DFT results

| Crystal | Symmetry | System | Method | Calculated gap bowing [eV] |
|---|---|---|---|---|
| CdSi₀.₁₂₅Ge₀.₈₇₅As₂ | I4̄2d | substitutionally disordered alloy | HSE | 0.13 |